Computed values

We ran PET-OMat-S (machine-learned potential) on PbAs2O6 in P-31m and found that its unit cell volume (9 atoms) is 119.3 Å³.